{"formula": "Gd2HgPb3", "sg": "Cmmm", "xc": "r²SCAN", "ρλ product along the least favorable axis [×10⁻¹⁶ Ω m²]": 24.4}